| Formula | Space group | Functional | Bulk modulus B_0 [GPa] |
|---|---|---|---|
| Ba₂SeH₂ | No. 139 | BEEF-vdW | 32 |